Formula  Symmetry  Functional  Remark  Result
ZrNp2Cs2Se6  C2/m  r2SCAN+rVV10 shifted to the HSE06 gap  -  theoretical energy difference ΔE (absorption onset minus band gap) 0.46 eV; direct optical absorption onset E_onset at 10 μm⁻¹ 1.66 eV; α_dir(589 nm) 32 per μm; theoretical maximum power conversion efficiency of a 0.5 μm thick solar cell from direct absorption 19.6 %
KNaPbS2  C2/m  r2SCAN+rVV10 shifted to the HSE06 gap  -  theoretical energy difference ΔE (absorption onset minus band gap) 0.21 eV; direct optical absorption onset E_onset at 10 μm⁻¹ 3.20 eV; α_dir(589 nm) 0.00 per μm; theoretical maximum power conversion efficiency of a 0.5 μm thick solar cell from direct absorption 9.7 %
Ce2NaN3  Immm  r2SCAN shifted to the HSE06 gap  -  theoretical energy difference ΔE (absorption onset minus band gap) 0.32 eV; direct optical absorption onset E_onset at 10 μm⁻¹ 2.75 eV; α_dir(589 nm) 0.00 per μm; theoretical maximum power conversion efficiency of a 0.5 μm thick solar cell from direct absorption 10.4 %
ZnO  Pnma  r2SCAN shifted to the HSE06 gap  -  theoretical energy difference ΔE (absorption onset minus band gap) 0.02 eV; direct optical absorption onset E_onset at 10 μm⁻¹ 3.34 eV; α_dir(589 nm) 0.00 per μm; theoretical maximum power conversion efficiency of a 0.5 μm thick solar cell from direct absorption 10.5 %
ordered BaTe0.75S0.25  P2/c  r2SCAN+rVV10 shifted to the HSE06 gap  -  theoretical energy difference ΔE (absorption onset minus band gap) 0.35 eV; direct optical absorption onset E_onset at 10 μm⁻¹ 2.92 eV; α_dir(589 nm) 0.00 per μm; theoretical maximum power conversion efficiency of a 0.5 μm thick solar cell from direct absorption 8.5 %
Ba2CoTiO6  C2/m  r2SCAN+U shifted to the HSE06 gap  -  theoretical energy difference ΔE (absorption onset minus band gap) 0.05 eV; direct optical absorption onset E_onset at 10 μm⁻¹ 2.41 eV; α_dir(589 nm) 1.9 per μm; theoretical maximum power conversion efficiency of a 0.5 μm thick solar cell from direct absorption 20.6 %
Hg3Cs2I8  Cm  r2SCAN+rVV10 shifted to the HSE06 gap  -  theoretical energy difference ΔE (absorption onset minus band gap) 0.05 eV; direct optical absorption onset E_onset at 10 μm⁻¹ 3.17 eV; α_dir(589 nm) 0.00 per μm; theoretical maximum power conversion efficiency of a 0.5 μm thick solar cell from direct absorption 9.4 %
Ca2BaSbAs  P4mm  r2SCAN+rVV10 shifted to the HSE06 gap  -  theoretical energy difference ΔE (absorption onset minus band gap) 0.23 eV; direct optical absorption onset E_onset at 10 μm⁻¹ 2.66 eV; α_dir(589 nm) 0.00 per μm; theoretical maximum power conversion efficiency of a 0.5 μm thick solar cell from direct absorption 12.7 %
In2BiS4  P4/nnc  r2SCAN shifted to the HSE06 gap with spin–orbit coupling  -  theoretical energy difference ΔE (absorption onset minus band gap) 0.25 eV; direct optical absorption onset E_onset at 10 μm⁻¹ 2.44 eV; α_dir(589 nm) 0.00 per μm; theoretical maximum power conversion efficiency of a 0.5 μm thick solar cell from direct absorption 12.4 %
NiTeI2  P21/m  r2SCAN+U+rVV10 shifted to the HSE06 gap  -  theoretical energy difference ΔE (absorption onset minus band gap) 0.17 eV; direct optical absorption onset E_onset at 10 μm⁻¹ 2.01 eV; α_dir(589 nm) 16 per μm; theoretical maximum power conversion efficiency of a 0.5 μm thick solar cell from direct absorption 20.1 %
rhombohedral perovskite CoLaO3  -  r2SCAN+U shifted to the HSE06 gap  -  theoretical energy difference ΔE (absorption onset minus band gap) 0.23 eV; direct optical absorption onset E_onset at 10 μm⁻¹ 3.12 eV; α_dir(589 nm) 0.00 per μm; theoretical maximum power conversion efficiency of a 0.5 μm thick solar cell from direct absorption 5.7 %
CuK5As2  R-3m  r2SCAN+rVV10 shifted to the HSE06 gap  -  theoretical energy difference ΔE (absorption onset minus band gap) 0.68 eV; direct optical absorption onset E_onset at 10 μm⁻¹ 2.53 eV; α_dir(589 nm) 0.91 per μm; theoretical maximum power conversion efficiency of a 0.5 μm thick solar cell from direct absorption 15.7 %
Mg3LaAs3  R-3  r2SCAN+rVV10 shifted to the HSE06 gap  -  theoretical energy difference ΔE (absorption onset minus band gap) 0.55 eV; direct optical absorption onset E_onset at 10 μm⁻¹ 2.36 eV; α_dir(589 nm) 0.00 per μm; theoretical maximum power conversion efficiency of a 0.5 μm thick solar cell from direct absorption 13.4 %
AuMnRbS2  Cmme  r2SCAN+rVV10 shifted to the HSE06 gap  -  theoretical energy difference ΔE (absorption onset minus band gap) 0.11 eV; direct optical absorption onset E_onset at 10 μm⁻¹ 2.68 eV; α_dir(589 nm) 0.00 per μm; theoretical maximum power conversion efficiency of a 0.5 μm thick solar cell from direct absorption 12.1 %
CrPdCs2S4  Fddd  r2SCAN+rVV10 shifted to the HSE06 gap  -  theoretical energy difference ΔE (absorption onset minus band gap) 0.08 eV; direct optical absorption onset E_onset at 10 μm⁻¹ 1.77 eV; α_dir(589 nm) 18 per μm; theoretical maximum power conversion efficiency of a 0.5 μm thick solar cell from direct absorption 30.0 %
InSb3Te6  P2_1/m  r2SCAN+rVV10 shifted to the HSE06 gap  -  theoretical energy difference ΔE (absorption onset minus band gap) 0.36 eV; direct optical absorption onset E_onset at 10 μm⁻¹ 0.99 eV; α_dir(589 nm) 57 per μm; theoretical maximum power conversion efficiency of a 0.5 μm thick solar cell from direct absorption 5.8 %
C14H14Cl2HgN2O  P-1  r2SCAN+rVV10 shifted to the HSE06 gap  -  theoretical energy difference ΔE (absorption onset minus band gap) 0.06 eV; direct optical absorption onset E_onset at 10 μm⁻¹ 2.92 eV; α_dir(589 nm) 0.00 per μm; theoretical maximum power conversion efficiency of a 0.5 μm thick solar cell from direct absorption 6.3 %
UCu2Tl2S4  C2/m  r2SCAN shifted to the HSE06 gap  -  theoretical energy difference ΔE (absorption onset minus band gap) 0.67 eV; direct optical absorption onset E_onset at 10 μm⁻¹ 2.79 eV; α_dir(589 nm) 0.00 per μm; theoretical maximum power conversion efficiency of a 0.5 μm thick solar cell from direct absorption 10.3 %
Pa2SrSe6  P-31m  r2SCAN+rVV10 shifted to the HSE06 gap  -  theoretical energy difference ΔE (absorption onset minus band gap) 0.14 eV; direct optical absorption onset E_onset at 10 μm⁻¹ 2.64 eV; α_dir(589 nm) 0.00 per μm; theoretical maximum power conversion efficiency of a 0.5 μm thick solar cell from direct absorption 11.7 %
NaPHSe3  C2/m  r2SCAN shifted to the HSE06 gap  -  theoretical energy difference ΔE (absorption onset minus band gap) 0.49 eV; direct optical absorption onset E_onset at 10 μm⁻¹ 3.19 eV; α_dir(589 nm) 0.00 per μm; theoretical maximum power conversion efficiency of a 0.5 μm thick solar cell from direct absorption 10.9 %
InTl4K3Br8  R-3m  r2SCAN+rVV10 shifted to the HSE06 gap  -  theoretical energy difference ΔE (absorption onset minus band gap) 0.05 eV; direct optical absorption onset E_onset at 10 μm⁻¹ 3.62 eV; α_dir(589 nm) 0.00 per μm; theoretical maximum power conversion efficiency of a 0.5 μm thick solar cell from direct absorption 8.4 %
SnSiO3  R-3  r2SCAN+rVV10 shifted to the HSE06 gap  -  theoretical energy difference ΔE (absorption onset minus band gap) 1.56 eV; direct optical absorption onset E_onset at 10 μm⁻¹ 3.99 eV; α_dir(589 nm) 0.00 per μm; theoretical maximum power conversion efficiency of a 0.5 μm thick solar cell from direct absorption 0.0 %
TbPm3Cs4Se8  R-3m  r2SCAN+rVV10 shifted to the HSE06 gap  4f levels left out  theoretical energy difference ΔE (absorption onset minus band gap) 0.56 eV; direct optical absorption onset E_onset at 10 μm⁻¹ 3.23 eV; α_dir(589 nm) 0.00 per μm; theoretical maximum power conversion efficiency of a 0.5 μm thick solar cell from direct absorption 3.0 %
Ca2AlMoO6  P21/c  r2SCAN+U shifted to the HSE06 gap  -  theoretical energy difference ΔE (absorption onset minus band gap) 0.19 eV; direct optical absorption onset E_onset at 10 μm⁻¹ 1.96 eV; α_dir(589 nm) 23 per μm; theoretical maximum power conversion efficiency of a 0.5 μm thick solar cell from direct absorption 17.6 %
PuAcPO2  Cmcm  r2SCAN shifted to the HSE06 gap  -  theoretical energy difference ΔE (absorption onset minus band gap) 0.00 eV; α_dir(589 nm) 13 per μm; theoretical maximum power conversion efficiency of a 0.5 μm thick solar cell from direct absorption 27.2 %
Ti3TeI4Br3  P3m1  r2SCAN+U+rVV10 shifted to the HSE06 gap  -  theoretical energy difference ΔE (absorption onset minus band gap) 0.24 eV; direct optical absorption onset E_onset at 10 μm⁻¹ 2.69 eV; α_dir(589 nm) 0.00 per μm; theoretical maximum power conversion efficiency of a 0.5 μm thick solar cell from direct absorption 16.2 %
NiIBr  P6_3mc  r2SCAN+U+rVV10 shifted to the HSE06 gap  -  theoretical energy difference ΔE (absorption onset minus band gap) 0.60 eV; direct optical absorption onset E_onset at 10 μm⁻¹ 3.22 eV; α_dir(589 nm) 0.00 per μm; theoretical maximum power conversion efficiency of a 0.5 μm thick solar cell from direct absorption 5.3 %
TaCrInO6  P4_2nm  r2SCAN+U shifted to the HSE06 gap  -  theoretical energy difference ΔE (absorption onset minus band gap) 0.02 eV; direct optical absorption onset E_onset at 10 μm⁻¹ 2.37 eV; α_dir(589 nm) 2.4 per μm; theoretical maximum power conversion efficiency of a 0.5 μm thick solar cell from direct absorption 24.5 %
SrCa7Mn6Al2O20  P1  r2SCAN+U shifted to the HSE06 gap  -  theoretical energy difference ΔE (absorption onset minus band gap) 0.45 eV; direct optical absorption onset E_onset at 10 μm⁻¹ 3.13 eV; α_dir(589 nm) 0.00 per μm; theoretical maximum power conversion efficiency of a 0.5 μm thick solar cell from direct absorption 11.8 %
Sr2SnSe3F2  Pnma  r2SCAN shifted to the HSE06 gap  -  theoretical energy difference ΔE (absorption onset minus band gap) 0.04 eV; direct optical absorption onset E_onset at 10 μm⁻¹ 3.49 eV; α_dir(589 nm) 0.00 per μm; theoretical maximum power conversion efficiency of a 0.5 μm thick solar cell from direct absorption 12.1 %
VK2I5  C2  r2SCAN+U+rVV10 shifted to the HSE06 gap  -  theoretical energy difference ΔE (absorption onset minus band gap) 0.07 eV; direct optical absorption onset E_onset at 10 μm⁻¹ 2.69 eV; α_dir(589 nm) 0.00 per μm; theoretical maximum power conversion efficiency of a 0.5 μm thick solar cell from direct absorption 15.0 %
IrAsS  Pmn2_1  r2SCAN shifted to the HSE06 gap  -  theoretical energy difference ΔE (absorption onset minus band gap) 0.60 eV; direct optical absorption onset E_onset at 10 μm⁻¹ 2.72 eV; α_dir(589 nm) 0.00 per μm; theoretical maximum power conversion efficiency of a 0.5 μm thick solar cell from direct absorption 10.8 %